Computed values

Sc4Ni2PdIn (R-3m) by r2SCAN meta-GGA => main component V$_{zz}$ of the EFG tensor at Ni 0.24 ×10²¹ V/m², Ni-site field-gradient asymmetry parameter 0.00, magnitude of e²qQ/h at the Ni site 0.942 MHz, highest NQR transition frequency for Ni 0.471 MHz, main component V$_{zz}$ of the EFG tensor at Pd 2.09 ×10²¹ V/m², Pd-site field-gradient asymmetry parameter 0.00
Rb$_2$Hf(PO$_4$)$_2$ (#147) by HSE06 hybrid DFT => calculated minimum direct band gap 6.59 eV, calculated E$_g$^SOC 6.56 eV, calculated spin-orbit-corrected direct band-gap energy 6.58 eV
NdPd2O4 (I41/a) by r2SCAN meta-GGA => volume 12.5 Å³ per atom
TiRhPdSn (I-4m2) by r2SCAN meta-GGA => net spin moment 0.23 Bohr magnetons per atom
2H-WSe$_2$ (#194), V$_{\mathrm{W}}$-H$_{\mathrm{i}}$ associate by r2SCAN meta-GGA (remark: at or just beyond a band edge in HSE06) => (-3/-2) charge transition level above the VBM 1.27 eV
Rb$_2$AgNbS$_4$ (#70), F$_{\mathrm{S}}$ defect by r2SCAN+rVV10 with HSE06 band edges => ZPL for capture of a valence-band hole (initial charge state 0) 1.77 eV, Franck–Condon shift for hole capture at charge 0 0.61 eV, average phonon energy for hole capture in charge state 0 31 meV, lower-bound Huang-Rhys factor for capture of a hole by the defect with charge 0 19.9, classical energy barrier for hole capture by multiphonon emission at charge 0 0.55 eV, PL peak position for radiative hole capture by the 0 charge state 1.16 eV
Zr$_4$Ir (#87) by r2SCAN meta-GGA => real part of the dielectric constant at a wavelength of 633 nm -4.5, imaginary dielectric function ε$_2$(633 nm) 23
GdBiO4 (C2/c), (110) surface, ending in O over Bi by r2SCAN meta-GGA => calculated surface band gap 0.67 eV
junction between PbZr$_x$Ge$_{1-x}$O$_3$ (x = 0.25) and K$_x$Na$_{1-x}$TaO$_3$ (x = 0.5), coherently strained to (001)-oriented K$_{0.5}$Na$_{0.5}$TaO$_3$ by a dielectric-dependent hybrid + SOC (remark: this method failed a lab check: barrier for electrons) => conduction band offset ΔE$_c$ (positive if lower in the first layer) -0.142 eV
Y3Ru2Pt (P4/mmm) by r2SCAN meta-GGA => avg. Bader charge (Y) 1.58 e, avg. Bader charge (Ru) -1.56 e, avg. Bader charge (Pt) -1.64 e
HfReSi (#189) by r2SCAN meta-GGA => modulus of elasticity in shear 148 GPa, modulus of elasticity 366 GPa, Poisson's ratio (μ) 0.24, calculated density 13.9 g/cc, bulk modulus B 231 GPa, A$_U$ 0.14
TaGa$_2$Al (#139) by r2SCAN meta-GGA => main component V$_{zz}$ of the EFG tensor at Ta -13.8 ×10²¹ V/m², Ta-site field-gradient asymmetry parameter 0.00, magnitude of e²qQ/h at the Ta site 1058 MHz, highest NQR transition frequency for Ta 227 MHz, main component V$_{zz}$ of the EFG tensor at Ga -3.97 ×10²¹ V/m², Ga-site field-gradient asymmetry parameter 0.00